Compound	Space group	Theory	Real part of the relative permittivity at 633 nm	Absorptive part ε_2 of the complex permittivity for 633 nm light
Sc2Ir4GaSi3	P-4m2	r2SCAN meta-GGA	-0.30	16